First-principles data

Calculations on Mg4VO5 [I4/m] with r2SCAN+U yield an electron occupation of the 3d subshell per vanadium atom of 3.6, a centroid of the occupied V 3d PDOS (E_VBM = 0) of -1.12 eV, an electron occupation of the 2p subshell per oxygen atom of 5.4 and a centroid of the occupied O 2p PDOS (E_VBM = 0) of -4.99 eV.
Calculations on free holes in Hg2SnSiP4 [I-4] with r2SCAN + spin-orbit coupling (remark: The undoped crystal's own electrons and holes change the coefficient by 10 μV/K or more up to 10¹⁸ per cm³ at 900 K, and the second set's often at heavier doping and lower temperature too. Those values hang on the gap, and on giving electrons and holes the same relaxation time. r2SCAN usually makes a gap too narrow. HSE06 gives these bands a gap of 1.17 eV) yield a Seebeck coefficient at 300 K and a carrier concentration of 1e+18 cm⁻³ of 526 μV/K, a Seebeck coefficient at 300 K and a carrier concentration of 1e+19 cm⁻³ of 334 μV/K, a Seebeck coefficient at 300 K and a carrier concentration of 1e+20 cm⁻³ of 167 μV/K and a Seebeck coefficient at 300 K and a carrier concentration of 1e+21 cm⁻³ of 58 μV/K.
Calculations on hR24-WB3 [R-3m] with SG4 yield a DOS within ~0.2 eV of EF of 0.096 states/eV per atom, a modulus of rigidity (Hill average) of 249.5 GPa, an isotropic Young's modulus in the Voigt–Reuss–Hill (VRH) scheme of 587.7 GPa, an elastic tensor component C11 of 657.0 GPa, an elastic tensor component C12 of 110.7 GPa and an elastic tensor component C13 of 182.5 GPa.
Calculations on Sc5Zr2 [C2/c] with DFT-r2SCAN yield a shortest Sc–Sc distance of 3.12 Å and a Sc–Zr nearest-neighbor distance of 3.13 Å.